DFT results

With DFT-r2SCAN, we obtain for Ag3MnI2F6 [C2/m] a width of the magnon spectrum of 7.0 meV.
With DFT-r2SCAN, we obtain for La2MgZn2 [Cmmm] a width of the magnon spectrum of 293 meV.
With DFT-r2SCAN, we obtain for Zr5InGa2 [I4/mcm] a width of the magnon spectrum of 544 meV.
Calculations on TiMnP [Pnma] with DFT-r2SCAN yield a width of the magnon spectrum of 389 meV.
Calculations on Hf3ZrMn2 [P4/mmm] with DFT-r2SCAN yield a width of the magnon spectrum of 230 meV and a maximum magnon velocity of 33 km s⁻¹.